Computed values

crystal & symmetry & system & method & result \\
\hline
Fe$_3$Zn$_2$ & P-1 & - & r2SCAN & modulus of elasticity in shear 58 GPa; Young's modulus of elasticity 152 GPa \\
Pd(IO3)2 & Pbca & interstitial Pd & r2SCAN+rVV10 with HSE06 band edges & no-phonon line energy for hole trapping by the defect in charge state 0 1.61 eV; lattice relaxation energy for hole capture by the 0 charge state 0.71 eV; average phonon energy for hole capture in charge state 0 29 meV; lower bound on the HR factor for hole capture at charge 0 24.3; classical barrier height E$_b$ for nonradiative h⁺ capture at q = 0 0.29 eV; emission peak energy for radiative hole capture in charge state 0 0.90 eV \\